DFT results

Mn<sub>3</sub>Pb [Pm-3m] / DFT-PBEsol (remark: not the ground state) / magnetic moment 7.22 μB/formula unit
FeMnZn<sub>4</sub> [P4/mmm] / TM / magnetic moment 5.50 μB/formula unit
LiPaO3 [R-3] / r2SCAN+rVV10 / magnetic moment 0.00 μB/formula unit
FeLa<sub>2</sub>LiO<sub>6</sub> [R-3] / DFT-PBEsol (remark: not the ground state) / magnetic moment 3.0 μB/formula unit
CoGaGe [P4/nmm] / DFT-HSE06 (remark: other calculations of this phase find no net moment) / magnetic moment 0.79 μB/formula unit
I<sub>7</sub>Tl [Pba2] / r2SCAN+rVV10 / magnetic moment 0.00 μB/formula unit
CuO<sub>4</sub>S [I-4] / PBEsol+SOC (remark: another spin order may be lower) / magnetic moment 1.00 μB/formula unit
Lu<sub>2</sub>MoO<sub>5</sub> [P-1] / DFT-r2SCAN / magnetic moment 0.17 μB/formula unit
Br<sub>6</sub>Fr<sub>2</sub>KPu [Fm-3m] / r2SCAN+U / magnetic moment 5.0 μB/formula unit
CrGaSe3 [Cmc21] / SOGGA (remark: other calculations of this phase find no net moment) / magnetic moment 3.0 μB/formula unit
GeMnO<sub>12</sub>Ti<sub>4</sub> [Cmmm] / r2SCAN+U / magnetic moment 0.00 μB/formula unit
Se<sub>3</sub>Te<sub>5</sub>Ti<sub>3</sub>V [P3m1] / rev-vdW-DF2 (remark: another spin order may be lower) / magnetic moment 0.79 μB/formula unit
Sr3Ir4Sb4 [I-43m] / DFT-PBE / magnetic moment 0.00 μB/formula unit
Ba4Sr3Mg2 [C2/m] / DFT-r2SCAN / magnetic moment 0.03 μB/formula unit
Cd<sub>6</sub>CeLi [P4/mmm] / DFT-r2SCAN / magnetic moment 0.00 μB/formula unit
LaAlO3 [I4/mcm] / DFT-r2SCAN / magnetic moment 0.00 μB/formula unit
CrN<sub>2</sub>Zr [P4/mmm] / PW91 (remark: another spin order may be lower) / magnetic moment 2.85 μB/formula unit
Pd<sub>2</sub>ThTl [Fm-3m] / DFT-r2SCAN / magnetic moment 0.00 μB/formula unit
FePt<sub>3</sub>V<sub>2</sub> [Cmmm] / DFT-r2SCAN / magnetic moment 0.00 μB/formula unit
RuTh<sub>3</sub> [Pnma] / DFT-r2SCAN / magnetic moment 0.00 μB/formula unit
Co<sub>3</sub>NiPtRu<sub>5</sub> [P4mm] / DFT-PBEsol (remark: doubtful; another spin order may be lower) / magnetic moment 2.61 μB/formula unit
fluorite-type erbium dihydride / DFT-PBEsol (remark: doubtful: the run may have ended in a false, metastable or unconverged electronic or spin state; other calculations of this phase find no net moment) / magnetic moment 2.43 μB/formula unit
CrNi<sub>4</sub>Pd<sub>2</sub>Pt [P4/mmm] / AM05+SOC (remark: not the ground state) / magnetic moment 1.23 μB/formula unit
Cs3Li2MgPSeS [P4/nmm] / rev-vdW-DF2 / magnetic moment 0.00 μB/formula unit
Ba<sub>3</sub>Be<sub>4</sub>C<sub>2</sub>CaN<sub>8</sub> [P4/nbm] / DFT-r2SCAN / magnetic moment 0.00 μB/formula unit
CuInMn<sub>2</sub> [F-43m] / DFT-r2SCAN / magnetic moment 0.19 μB/formula unit
Ta2VFe3Sb3 [Imm2] / r2SCAN+rVV10 / magnetic moment 0.00 μB/formula unit
In<sub>5</sub>RuTh [P4/mmm] / DFT-PBE / magnetic moment 0.00 μB/formula unit
Ag2CdGeS4 [Pmn21] / r2SCAN+rVV10 / magnetic moment 0.00 μB/formula unit
Fe<sub>2</sub>O<sub>4</sub>Si [I-42d] / DFT-r2SCAN / magnetic moment 0.00 μB/formula unit
Al<sub>2</sub>Co<sub>2</sub>Ni [R3m] / DFT-PBEsol (remark: another spin order may be lower) / magnetic moment 1.84 μB/formula unit
NbCoB [P-62m] / DFT-PBE (remark: doubtful) / magnetic moment 0.28 μB/formula unit